Calculated properties

## ordered Mg2SnS0.5Te2.5 (P3m1)
DFT (r2SCAN) results
unit cell volume: 324.7 Å³
number of atoms in the cell: 12

## Cd2Ni2Ta2O9 (P-3c1)
PBE+U results
unit cell volume (30 atoms): 369.0 Å³